Simulation summary

With r2SCAN+rVV10 with HSE06 band edges, we obtain for Cmcm CaSO4(010) on Pnma BaBr2(100) a VBO (CaSO4 relative to BaBr2) of -1.67 eV and a CBO (CaSO4 relative to BaBr2) of 1.36 eV. Calculations on CdSb-type AsZn with HSE06 + spin-orbit coupling yield an undoped Seebeck coefficient at 600 K in the density-of-states scattering model of 64 μV/K and an undoped Seebeck coefficient at 900 K in the density-of-states scattering model of 65 μV/K. Calculations on AlNTa [P4/nmm] with DFT-PBEsol yield a frequency of the lowest Γ-point optical mode (negative values denote imaginary frequencies) of 90.01 cm-1. Calculations on a neutral Mg vacancy defect (Vac(Mg)) in Cd2HgMg2Te5 [C2] (30-site supercell, all Δμ = 0 relative to the elemental phases) with DFT (r2SCAN) yield an E_form of 4.0 eV. With r2SCAN+rVV10, we obtain for a-HfO2-SiO2-Ta2O5 (molar ratio 66.3:28.4:5.3) (remark: a learned potential made the glass; this method failed its lab check; its conductivities tend to be low) an Allen–Feldman thermal conductivity κAF at T = 600 K of 0.783 W/(m K). Calculations on Sc3Pd2CuIn3 [P-62m] with DFT (r2SCAN) yield a mean Bader charge on scandium atoms of 1.56 e, a mean Bader charge on palladium atoms of -1.50 e, a mean Bader charge on copper atoms of -0.73 e and a mean Bader charge on indium atoms of -0.32 e. With r2SCAN with HSE06 band edges, we obtain for N-site C (C(N)) in N8Si6Sr [Imm2] (4d position, fractional coordinates 0, 0.32, 0.14, optimal growth conditions for forming this defect) a defect formation enthalpy with the Fermi energy at midgap of 1.44 eV. With r2SCAN shifted to the HSE06 gap, we obtain for Ca2NbO6Y [C2/m] a long-wavelength index of refraction of 2.01, a high-frequency relative permittivity of 4.04, a real part of the complex refractive index at 589 nm of 2.06, a double refraction at long wavelengths of 0.028, a birefringence at 589 nm of 0.032 and a constringence of 31. Calculations on As2Ca4Se [Fd-3m] (calculated at 300 K) with r2SCAN+rVV10 yield a phonon frequency below which 50% of the heat is carried for a grain size of 100 nm of 56 cm-1 and a phonon frequency below which 90% of the heat is carried for a grain size of 100 nm of 129 cm-1. Calculations on Al2V2O7 [C2/c] with r2SCAN+U yield an effective mass of electrons of 9.30 m_e. With r2SCAN+rVV10, we obtain for perovskite GdGaO3(100) with a cubic RuAl(110) overlayer a minimum interfacial distance of 1.84 angstrom and an interface dipole barrier of 0.941 eV. With r2SCAN with HSE06 band edges, we obtain for N-site Si (Si(N)) in α-N5P3 [C2/c] (at (0.14, 0.36, 0.9), Wyckoff 8f) a no. of unpaired electrons for defect charge +3 of 0.00, a no. of unpaired electrons for defect charge +2 of 1, a no. of unpaired electrons for defect charge +1 of 0.00, a no. of unpaired electrons for defect charge 0 of 1 and a no. of unpaired electrons for defect charge -1 of 0.00. With DFT-PBEsol, we obtain for Co2RhSiY2 [C2/m] a near-Fermi-level density of states (DOS, window half-width ≈ 0.2 eV) of 0.810 states/eV per atom, an arithmetic mean of the Voigt and Reuss shear moduli of 55.38 GPa, an E_VRH of 147.8 GPa, a νH of 0.334, a polycrystalline longitudinal sound velocity of 5.391 km/s and a transverse sound velocity vt of the polycrystalline aggregate of 2.692 km/s. With r2SCAN+rVV10, we obtain for Mo3Se8V [P-6m2] an electric field gradient Vzz at V of -5.40 ×10²¹ V/m², a (Vxx − Vyy)/Vzz at the V site of 0.00, an unsigned quadrupole coupling constant (QCC) of V of 6.79 MHz and a highest zero-field quadrupole resonance frequency of the V nuclei of 1.46 MHz. Calculations on a hexagonal Hf2S(10-12) contact to monoclinic MgWO4(11-1) with r2SCAN+rVV10 with HSE06 band edges (remark: this method failed a lab check: a barrier's change between two metals on one substrate) yield a ΦBn of 0.242 eV and a ΦBp of 4.57 eV. Calculations on GeP2 [Pa-3] (P = 16 GPa) with DFT (r2SCAN) yield a lattice parameter a of 5.705 angstrom, a D_calc of 4.813 g/cm³, a ⟨dNN⟩ of 2.197 angstrom, a distance from germanium to the closest atom in its first coordination shell of 2.405 angstrom, a maximum first-shell bond length around germanium of 2.405 angstrom and a dilatation ΔV/V of -12.61 %.